Computed values

- AgLa2CsSe4 in Cmcm, No. 63: r2SCAN + spin-orbit coupling valence-band spin splitting Δv 0.00 meV, valence-band linear Rashba/Dresselhaus spin-splitting coefficient 0.00 eV Å, conduction-band spin splitting Δc 0.00 meV, k-linear conduction-band spin-splitting coefficient 0.00 eV Å
- SnCsIF2 in Pm, No. 6: r2SCAN + spin-orbit coupling valence-band spin splitting Δv 100 meV, valence-band linear Rashba/Dresselhaus spin-splitting coefficient 0.56 eV Å, conduction-band spin splitting Δc 24 meV, k-linear conduction-band spin-splitting coefficient 0.62 eV Å
- C16H16CdO10S in C2, No. 5: r2SCAN + spin-orbit coupling valence-band spin splitting Δv 0.00 meV, conduction-band spin splitting Δc 0.00 meV
- PtNaCsH6 in P312, No. 149: r2SCAN + spin-orbit coupling valence-band spin splitting Δv 190 meV, conduction-band spin splitting Δc 3 meV, k-linear conduction-band spin-splitting coefficient 0.12 eV Å
- GaSeCl in Pmn21: r2SCAN + spin-orbit coupling valence-band spin splitting Δv 0.00 meV, valence-band linear Rashba/Dresselhaus spin-splitting coefficient 0.08 eV Å, conduction-band spin splitting Δc 0.00 meV, k-linear conduction-band spin-splitting coefficient 0.23 eV Å
- C8H14Cl2Cu2N4S2 in P2_1/c, No. 14: r2SCAN + spin-orbit coupling valence-band spin splitting Δv 0.00 meV, valence-band linear Rashba/Dresselhaus spin-splitting coefficient 0.00 eV Å, conduction-band spin splitting Δc 0.00 meV, k-linear conduction-band spin-splitting coefficient 0.00 eV Å
- CaHI in P4/nmm: r2SCAN + spin-orbit coupling valence-band spin splitting Δv 0.00 meV, valence-band linear Rashba/Dresselhaus spin-splitting coefficient 0.00 eV Å, conduction-band spin splitting Δc 0.00 meV, k-linear conduction-band spin-splitting coefficient 0.00 eV Å
- AgSr2O2Cl in R-3m, No. 166: r2SCAN + spin-orbit coupling valence-band spin splitting Δv 0.00 meV, valence-band linear Rashba/Dresselhaus spin-splitting coefficient 0.00 eV Å, conduction-band spin splitting Δc 0.00 meV, k-linear conduction-band spin-splitting coefficient 0.00 eV Å
- Rb4LuSbCl12 in P4/mmm: r2SCAN + spin-orbit coupling valence-band spin splitting Δv 0.00 meV, valence-band linear Rashba/Dresselhaus spin-splitting coefficient 0.00 eV Å, conduction-band spin splitting Δc 0.00 meV, k-linear conduction-band spin-splitting coefficient 0.00 eV Å
- KAsP2O8 in R-3, No. 148: r2SCAN + spin-orbit coupling valence-band spin splitting Δv 0.00 meV, valence-band linear Rashba/Dresselhaus spin-splitting coefficient 0.00 eV Å, conduction-band spin splitting Δc 0.00 meV, k-linear conduction-band spin-splitting coefficient 0.00 eV Å
- LaTlP2Se6 in P2_1/c, No. 14: r2SCAN + spin-orbit coupling valence-band spin splitting Δv 0.00 meV, valence-band linear Rashba/Dresselhaus spin-splitting coefficient 0.00 eV Å, conduction-band spin splitting Δc 0.00 meV, k-linear conduction-band spin-splitting coefficient 0.00 eV Å
- Cs2RbSb2Br9 in P-3m1: r2SCAN + spin-orbit coupling valence-band spin splitting Δv 0.00 meV, valence-band linear Rashba/Dresselhaus spin-splitting coefficient 0.00 eV Å, conduction-band spin splitting Δc 0.00 meV, k-linear conduction-band spin-splitting coefficient 0.00 eV Å
- Sc2CuNaCl8 in P-1, No. 2: r2SCAN + spin-orbit coupling valence-band spin splitting Δv 0.00 meV, valence-band linear Rashba/Dresselhaus spin-splitting coefficient 0.00 eV Å, conduction-band spin splitting Δc 0.00 meV, k-linear conduction-band spin-splitting coefficient 0.00 eV Å
- ordered Ba1.5Ca0.5Ge in Ibam, No. 72: r2SCAN + spin-orbit coupling valence-band spin splitting Δv 0.00 meV, valence-band linear Rashba/Dresselhaus spin-splitting coefficient 0.00 eV Å, conduction-band spin splitting Δc 0.00 meV, k-linear conduction-band spin-splitting coefficient 0.00 eV Å
- AgCs5PoO2 in P4/mmm, No. 123: r2SCAN + spin-orbit coupling valence-band spin splitting Δv 0.00 meV, valence-band linear Rashba/Dresselhaus spin-splitting coefficient 0.00 eV Å, conduction-band spin splitting Δc 0.00 meV, k-linear conduction-band spin-splitting coefficient 0.00 eV Å
- RhAl2Ac3O9 in P-3m1, No. 164: r2SCAN + spin-orbit coupling valence-band spin splitting Δv 0.00 meV, valence-band linear Rashba/Dresselhaus spin-splitting coefficient 0.00 eV Å, conduction-band spin splitting Δc 0.00 meV, k-linear conduction-band spin-splitting coefficient 0.00 eV Å